When La₂Pd₂SbAs [P6̄m2] is calculated with r2SCAN, the formation energy per atom is -1.31 eV per atom. We ran MACE-MPA-0 (machine-learned potential) on HfIr₂Zn [Fm3̄m] and found that its formation energy per atom is -0.72 eV per atom. When Al₂SnO₅ [Cmcm] is calculated with r2SCANh, the formation energy per atom is -2.69 eV per atom. When LaMgRhIn₃ [Pmma] is calculated with r2SCAN, the formation energy per atom is -0.65 eV per atom. We ran r2SCAN on Nd2Cd5S8 [P2/m] and found that its formation energy per atom is -1.24 eV per atom. We ran r2SCAN+rVV10 on RbSrNbSe4 [P21/m] and found that its formation energy per atom is -1.47 eV per atom. When YAg₆Al₄ [P6̄m2] is calculated with r2SCAN, the formation energy per atom is -0.16 eV per atom. We ran r2SCAN on Fe2Ir9Zn [P4/mmm] and found that its formation energy per atom is -0.05 eV per atom. When UIr₂Ge₂ [P4/nmm] is calculated with r2SCAN, the formation energy per atom is -0.65 eV per atom. When LaPd4P2 [P42/mnm] is calculated with r2SCAN, the formation energy per atom is -0.89 eV per atom. We ran r2SCAN on HfNb₂Mo [Immm] and found that its formation energy per atom is -0.06 eV per atom. We ran r2SCAN+rVV10 on LaCuTe₂ [Pnma] and found that its formation energy per atom is -1.11 eV per atom.